First-principles data

Q: What does r²SCAN give for triclinic Pt₄Cu₇ (space group P1̄)?
A: The calculated electronic band gap is 0.0 eV.

Task: estimate the r²SCAN result for orthorhombic ErRhB₄ (space group Pbam) (remark: 4f levels left out).
Answer: calculated electronic band gap 0.0 eV

Q: What does HSE06 give for Al4As2PSb (space group I-4)?
A: The calculated electronic band gap is 1.7 eV.

Task: estimate the r²SCAN result for orthorhombic Sr₂IrCuAl₄ (space group Amm2).
Answer: calculated electronic band gap 0.0 eV

Task: estimate the HSE06 result for rutile SnO2 (space group P42/mnm) (-3.6% biaxial strain in the (100) plane, other dimensions held).
Answer: calculated electronic band gap 4.0 eV
When unstrained SnO2 (rutile, P42/mnm) is measured, the band gap is 3.7 eV.

Task: estimate the mBEEF result for a (001) film of SrIr4Ga2Ge4 (about 9 Å thick (on the ordered crystal's own axes), with Pb for the outermost Ge).
Answer: calculated electronic band gap 0.0 eV

Q: What does HSE06 give for Pr₂Hf₂O₇ pyrochlore (remark: 4f levels left out)?
A: The calculated electronic band gap is 5.7 eV.

Task: estimate the HSE06 result for BeO (space group F-43m).
Answer: calculated electronic band gap 8.7 eV
As measured, BeO (wurtzite, P63mc) has a band gap of 10.5 eV (approximate value).

Q: What does HSE06 give for tetragonal AuNi₂VS₄ (space group P4̄2m) (at the lattice parameters of AgNi₂VS₄) (remark: doubtful)?
A: The calculated electronic band gap is 0.5 eV.

Q: What does HSE06 give for monoclinic RbSrOs₂O₈ (space group C2/m)?
A: The calculated electronic band gap is 0.0 eV.

Q: What does HSE06 give for tetragonal Ti₄ON (space group I4₁md)?
A: The calculated electronic band gap is 0.0 eV.

Task: estimate the r²SCAN result for rhombohedral Al₂AsSb (space group R3̄m).
Answer: calculated electronic band gap 0.0 eV